Computed values

1. Al1 Cr1 Rh2 (space group P4/mmm): r2SCAN meta-GGA Im ε_inter at ħω = 3 eV 15, Im ε_inter at ħω = 5 eV 8.2